Simulation summary

Q: What does PET-OMat-S (machine-learned potential) give for CaCo2O4 (Cmcm)?
A: The volume of the conventional unit cell is 298.3 Å³, the number of formula units Z is 4 and the volume per atom is 10.65 Å³.